Computed values

Task: estimate the r2SCAN+rVV10 result for the 121Sb nuclear gamma resonance (NGR) spectrum of La6Sb3AsSe2 (C2/m).
Answer: mean isomer shift δ with respect to InSb 1.14 mm/s

Task: estimate the r2SCAN result for the 121Sb nuclear gamma resonance (NGR) spectrum of Ti5Nb5Sb6 (Amm2).
Answer: mean isomer shift δ with respect to InSb 2.17 mm/s

Q: What does r2SCAN give for the 121Sb nuclear gamma resonance (NGR) spectrum of Am3SbO7 (P-1)?
A: The mean isomer shift δ with respect to InSb is 7.25 mm/s.

Task: estimate the r2SCAN result for the 121Sb Mössbauer spectrum of Sr2IrPd3Sb4 (P-4m2).
Answer: mean isomer shift δ with respect to InSb 0.50 mm/s

Q: What does r2SCAN give for the 121Sb nuclear gamma resonance (NGR) spectrum of La2Pd3PtSb4 (P-4m2)?
A: The mean isomer shift δ with respect to InSb is 0.68 mm/s.

Q: What does r2SCAN give for the 121Sb nuclear gamma resonance (NGR) spectrum of Sr2NiPd3Sb4 (P-4m2)?
A: The mean isomer shift δ with respect to InSb is 0.35 mm/s.

Q: What does r2SCAN+rVV10 give for the 121Sb Mössbauer spectrum of FrRbSb3 (Fmmm)?
A: The mean isomer shift δ with respect to InSb is -1.07 mm/s.

Q: What does r2SCAN give for the 121Sb nuclear gamma resonance (NGR) spectrum of ordered LaPd2Sb1.5As0.5 (P-4m2)?
A: The mean isomer shift δ with respect to InSb is 1.20 mm/s.